According to r2SCAN meta-GGA, Ba2PdGe2 [C2/m, No. 12] has an ε_2^inter(0.5 eV) of 49, an ε_2^inter(0.75 eV) of 21, an ε_2^inter(1 eV) of 17, an ε_2^inter(1.25 eV) of 16, an ε_2^inter(1.5 eV) of 13 and an ε_2^inter(2 eV) of 11.

At the r2SCAN meta-GGA level, La2MgAl [Fm-3m, No. 225] shows an ε_2^inter(0.5 eV) of 16, an ε_2^inter(0.75 eV) of 38, an ε_2^inter(1 eV) of 39, an ε_2^inter(1.25 eV) of 38, an ε_2^inter(1.5 eV) of 32 and an ε_2^inter(2 eV) of 25.

At the r2SCAN meta-GGA level, BaMg3In9 [C2/m] shows an ε_2^inter(3 eV) of 8.2 and an ε_2^inter(5 eV) of 1.8.

According to r2SCAN meta-GGA, CaCo2B6 [Immm, No. 71] has an ε_2^inter(3 eV) of 8.7 and an ε_2^inter(5 eV) of 9.7.

According to r2SCAN meta-GGA, ZrPdZn [P-62m] has an ε_2^inter(3 eV) of 12 and an ε_2^inter(5 eV) of 8.8.

At the r2SCAN meta-GGA level, MgCuAl [Cmcm, No. 63] shows an ε_2^inter(3 eV) of 13 and an ε_2^inter(5 eV) of 3.9.

According to r2SCAN meta-GGA, Ti3W [P21/m, No. 11] has an ε_2^inter(3 eV) of 16 and an ε_2^inter(5 eV) of 11.

According to r2SCAN meta-GGA, TiIrZn3 [P21/m, No. 11] has an ε_2^inter(0.5 eV) of 51, an ε_2^inter(0.75 eV) of 47, an ε_2^inter(1 eV) of 43, an ε_2^inter(1.25 eV) of 41, an ε_2^inter(1.5 eV) of 33 and an ε_2^inter(2 eV) of 26.

According to r2SCAN meta-GGA, La2Cu3Ga [Imm2, No. 44] has an ε_2^inter(3 eV) of 7.9 and an ε_2^inter(5 eV) of 6.0.

At the r2SCAN meta-GGA level, TaVRhIr [I-4m2, No. 119] shows an ε_2^inter(3 eV) of 23 and an ε_2^inter(5 eV) of 14.

At the r2SCAN meta-GGA level, Cu8Sb [I4/mmm, No. 139] shows an ε_2^inter(3 eV) of 8.9 and an ε_2^inter(5 eV) of 6.7.

According to r2SCAN meta-GGA, La2AgAu3Zn4 [P-4m2, No. 115] has an ε_2^inter(3 eV) of 7.3 and an ε_2^inter(5 eV) of 7.9.

At the r2SCAN meta-GGA level, LaNiPdSbAs [P4/nmm, No. 129] shows an ε_2^inter(0.5 eV) of 48, an ε_2^inter(0.75 eV) of 42, an ε_2^inter(1 eV) of 36, an ε_2^inter(1.25 eV) of 22, an ε_2^inter(1.5 eV) of 16 and an ε_2^inter(2 eV) of 14.

At the r2SCAN meta-GGA level, Sc5Ni4Ag [P4/mmm, No. 123] shows an ε_2^inter(3 eV) of 11 and an ε_2^inter(5 eV) of 8.6.

At the r²SCAN+U level, Pu2ClF4 [R-3m] shows an ε_2^inter(0.5 eV) of 0.00, an ε_2^inter(0.75 eV) of 0.03, an ε_2^inter(1 eV) of 0.23, an ε_2^inter(1.25 eV) of 0.11, an ε_2^inter(1.5 eV) of 0.07 and an ε_2^inter(2 eV) of 0.20.

According to r2SCAN meta-GGA, Y2W2C3 [C2/m, No. 12] has an ε_2^inter(0.5 eV) of 44, an ε_2^inter(0.75 eV) of 37, an ε_2^inter(1 eV) of 33, an ε_2^inter(1.25 eV) of 30, an ε_2^inter(1.5 eV) of 23 and an ε_2^inter(2 eV) of 13.

At the r2SCAN meta-GGA level, O3-type NaTiS2 shows an ε_2^inter(3 eV) of 3.8 and an ε_2^inter(5 eV) of 8.8.

At the r2SCAN meta-GGA level, NbCuGeSi [P4/nmm] shows an ε_2^inter(3 eV) of 18 and an ε_2^inter(5 eV) of 15.

At the r2SCAN meta-GGA level, ScZr [Cmcm] shows an ε_2^inter(3 eV) of 15 and an ε_2^inter(5 eV) of 5.6.

According to r2SCAN meta-GGA, Sr3Cu4Ga2 [C2/m, No. 12] has an ε_2^inter(3 eV) of 4.6 and an ε_2^inter(5 eV) of 4.9.

At the r2SCAN meta-GGA level, TiIrPdAl [F-43m, No. 216] shows an ε_2^inter(3 eV) of 15 and an ε_2^inter(5 eV) of 9.2.

At the r2SCAN meta-GGA level, ZnIn5Ga4 [C2/m] shows an ε_2^inter(3 eV) of 4.9 and an ε_2^inter(5 eV) of 1.1.

At the r2SCAN meta-GGA level, Zr4RhIr [I422, No. 97] shows an ε_2^inter(3 eV) of 14 and an ε_2^inter(5 eV) of 11.

At the r2SCAN meta-GGA level, Nb3Rh3Pd2 [Pmmm, No. 47] shows an ε_2^inter(0.5 eV) of 93, an ε_2^inter(0.75 eV) of 63, an ε_2^inter(1 eV) of 46, an ε_2^inter(1.25 eV) of 52, an ε_2^inter(1.5 eV) of 50 and an ε_2^inter(2 eV) of 38.